At the r2SCAN+U level, LiIrMo3O8 [P63mc] shows a calculated smallest direct band-gap energy E$_g$,dir of 1.71 eV.
According to r2SCAN shifted to the HSE06 gap, KCuTeS3 [Cmcm] has a calculated excess of the optical onset over the energy gap of 0.33 eV, an energy at which direct absorption first reaches 10 per micrometre of 0.85 eV and an ideal solar cell efficiency for a 0.5 μm thick absorber with direct absorption only of 8.0 %.
At the r²SCAN level, Ca$_2$Bi$_2$O$_5$ [P2$_1$/c] shows a stiffness coefficient c$_{46}$ of -4.0 GPa.
At the r²SCAN level, Ba$_2$Ag$_3$Zn$_2$ [C2/m] shows a product of resistivity and electron mean free path along the least favourable axis of 23.8 ×10⁻¹⁶ Ω m².
At the r²SCAN level, Cs$_2$TiGe$_3$O$_9$ [P6$_3$/m] shows a G of 45.8 GPa, an elastic modulus of 113 GPa, a Poisson's ratio of 0.24, a crystal density of 4.77 g cm⁻³, a K of 69.8 GPa and an elastic anisotropy (universal index) of 0.10.
According to r²SCAN, SrGeOSe$_2$ [P2$_1$2$_1$2$_1$] has an electron–LO-phonon coupling constant α$_e$ of 1.84, a polaron binding energy E$_{pol}$ (electron) of 45 meV, an electron-polaron mass m$_{pol}$ of 0.52 m_0, a Fröhlich electron-phonon coupling parameter for holes of 3.11, a stabilisation energy of the hole polaron of 76 meV and a polaron mass for holes of 2.2 m_0.
According to r2SCAN+rVV10 with HSE06 band edges, interstitial Pd in PdSe$_2$O$_5$ [C2/c] has a donor level (+1/0) above E$_v$ of 1.29 eV and a donor level (+1/0) below E$_c$ of 1.57 eV.
At the r²SCAN level, SrY5In6 [Immm] shows a calculated band-gap energy of 0.00 eV.